Simulation summary

Formula & Symmetry & Functional & Mean Bader charge (Li) [e] & Mean Bader charge (Ni) [e] & Mean Bader charge (Pt) [e] & Mean Bader charge (O) [e] \\
\hline
Li2Ni2PtO6 & C2/m & r2SCAN+U & 0.91 & 1.43 & 1.60 & -1.05 \\